Simulation summary

K2TiO2F2 (space group Imm2) by r2SCAN+rVV10 -> unit cell volume 200.1 Å³, number of formula units Z 2
HfMoO5 (space group No. 6) by r²SCAN -> unit cell volume (14 atoms) 180.3 Å³, volume per atom 12.88 Å³
ordered CuAlS0.5Te1.5 (space group No. 5) by LDA -> unit cell volume 381.1 Å³, number of atoms in the cell 16, volume per atom 23.82 Å³
Ir3Ni2 (space group No. 166) by r²SCAN -> unit cell volume (hexagonal axes) 195.7 Å³, number of formula units Z 3
MgZnSe2 (space group No. 166) by GGA-PBEsol -> unit cell volume (hexagonal axes) 231.5 Å³, number of formula units Z 3, volume per atom 19.29 Å³
C15 CaAl2 (space group Fd-3m) by r²SCAN -> unit cell volume (Z = 8) 508.2 Å³
MgLaSn (space group P4/nmm) by optB88-vdW -> unit cell volume (6 atoms) 171.6 Å³
Sr4LaRh6P6 (space group Im-3m) by r²SCAN -> unit cell volume 639.5 Å³, number of atoms in the cell 34
SnGe (space group No. 194) by PET-OMAD-S (machine-learned potential) -> unit cell volume 94.33 Å³, number of formula units Z 2
VTl2F4 (space group No. 139) by PET-OMat-S (machine-learned potential) -> unit cell volume (Z = 2) 255.3 Å³
cubic Ca2Sn (space group Fm-3m) by GGA-PBEsol -> unit cell volume 417.1 Å³, number of formula units Z 4
β-CuCl by GFN1-xTB (tight binding) -> unit cell volume (Z = 2) 83.66 Å³
orthorhombic perovskite LaScO3 by r2SCAN+D4 -> unit cell volume 264.4 Å³, number of formula units Z 4
PtAlSi (space group No. 216) by r²SCAN -> unit cell volume (Z = 4) 194.9 Å³
PdPt3Ni4Sn8 (space group I4mm) by r²SCAN -> unit cell volume (Z = 2) 580.9 Å³, volume per atom 18.15 Å³
SnSi3O8 (space group No. 12) by LAK -> unit cell volume 212.8 Å³, number of formula units Z 2
ordered ZnTe0.2Se0.8 (space group No. 119) by r2SCAN+rVV10 -> unit cell volume 472.2 Å³, number of atoms in the cell 20
TaNb3C2N2 (space group No. 8) by LDA -> unit cell volume 198.0 Å³, number of formula units Z 2, volume per atom 12.38 Å³
CaAg2Si2 (space group No. 139) by LDA -> unit cell volume (10 atoms) 180.1 Å³
SrCd2F6 (space group No. 164) by SevenNet-l3i5 (machine-learned potential) -> unit cell volume (9 atoms) 132.9 Å³, volume per atom 14.77 Å³
SnSb (space group No. 191) by r²SCAN -> unit cell volume (2 atoms) 56.30 Å³
ordered KMgAs0.5Sb0.5 (space group No. 99) by GGA-PBEsol -> unit cell volume (6 atoms) 172.7 Å³
Cu8Ru (space group No. 139) by MACE-MPA-0 (machine-learned potential) -> unit cell volume (18 atoms) 221.6 Å³
TiAs (space group No. 194) by r²SCAN -> unit cell volume 138.2 Å³, number of atoms in the cell 8
Cu3PS4 (space group No. 121) by r²SCAN -> unit cell volume (16 atoms) 274.6 Å³
Eu2BiSb2 (space group No. 71) by GGA-PBEsol -> unit cell volume 296.9 Å³, number of formula units Z 2
MnGe2O6 (space group No. 136) by r2SCAN+U -> unit cell volume (18 atoms) 167.6 Å³
LiYMg2Cd4Te8 (space group No. 164) by HSEsol -> unit cell volume (16 atoms) 517.9 Å³
FeGa3 (space group P42/mnm) by LDA -> unit cell volume 238.7 Å³, number of formula units Z 4
Cr2F5 (space group Imma) by GGA-PBE -> unit cell volume (28 atoms) 465.6 Å³
MgLa2N2 (space group I4/mmm) by SOGGA -> unit cell volume (Z = 2) 187.3 Å³, volume per atom 18.73 Å³
ordered Hg0.75Zn0.25S0.5Se0.5 (space group No. 25) by Stillinger-Weber (force field) -> unit cell volume 201.5 Å³, number of atoms in the cell 8